With r2SCAN with HSE06 band edges, we obtain for In_Cd in ordered Cd0.2Zn0.8O (I-4m2) (Δμ at the growth limit of lowest defect ΔHf) a formation energy with Fermi level in mid gap of -0.91 eV.
With r²SCAN, we obtain for BiIn2Ca (C2/m) a density of 7.083 g/cm³, a mean distance to the nearest neighbour of 3.278 Å and a mean distance from Bi to its 12 nearest neighbours of 3.418 Å.
Calculations on Bi2TbO4I (P4/mmm) with r²SCAN yield a highest polar longitudinal frequency of 515 cm-1.
With r2SCAN+rVV10, we obtain for In5As3S3 (Pmm2) (at 300 K) a lattice thermal conductivity within one 100 nm grain (a) of 3.8 W/(m K), a lattice thermal conductivity within one 100 nm grain (b) of 1.4 W/(m K) and a lattice thermal conductivity within one 100 nm grain (c) of 1.9 W/(m K).
With HSE06, we obtain for Be3ZnO4 (I-42m) a computed band gap of 6.37 eV.
With SCAN, we obtain for Ni4CoRu3 (P4/mmm) a density of states within about 0.2 eV of the Fermi level of 1.077 states/eV per atom, a spin polarisation near the Fermi level of -17.13 % and a largest spin moment on one atom of 1.997 μB.
Calculations on NiAgCu3 (R3m) with MACE-MPA-0 (machine-learned potential) yield a volume of 13.1 Å³ per atom.
With r2SCAN+SOC, we obtain for PtSrGe3 (I4mm) (remark: The undoped crystal's own electrons and holes change the coefficient by 10 μV/K or more up to 10²¹ per cm³ at 300 K, up to 10²¹ at 600 K and up to 10²¹ at 900 K, and the second set's often at heavier doping and lower temperature too. Those values, of which some even have their sign reversed, hang on the overlap, and on giving electrons and holes the same relaxation time. HSE06 gives these bands no gap) a undoped conductivity over relaxation time (300 K) of 420 ×10¹⁸ per Ω m s, a undoped conductivity over relaxation time (600 K) of 420 ×10¹⁸ per Ω m s and a undoped conductivity over relaxation time (900 K) of 420 ×10¹⁸ per Ω m s.
With r2SCAN+SOC, we obtain for AuLaGe (P6_3mc) (remark: The undoped crystal's own electrons and holes change the coefficient by 10 μV/K or more up to 10²⁰ per cm³ at 300 K, up to 10²⁰ at 600 K and up to 10²¹ at 900 K, and the second set's often at heavier doping and lower temperature too. Those values, of which some even have their sign reversed, hang on the overlap, and on giving electrons and holes the same relaxation time. r2SCAN can close a real gap) a undoped Seebeck coefficient (a, 300 K) of -5 μV/K, a undoped Seebeck coefficient (a, 600 K) of 1 μV/K, a undoped Seebeck coefficient (a, 900 K) of 9 μV/K, a undoped Seebeck coefficient (c, 300 K) of -28 μV/K, a undoped Seebeck coefficient (c, 600 K) of -70 μV/K and a undoped Seebeck coefficient (c, 900 K) of -105 μV/K.
Calculations on InDyBa3S6 (R-3c) with r2SCAN+rVV10 (remark: 4f levels left out) yield an energy above hull of 0.0 meV/atom and a density of 5.04 g/cm³.
Calculations on MgZr2Pd2 (P4/mbm) with r²SCAN yield a permittivity at 633 nm (ε1) of 1.1 and a permittivity at 633 nm (ε2) of 21.
With r2SCAN+rVV10, we obtain for IrRb2CsCl6 (Pmmn) a formation energy of -1.69 eV per atom.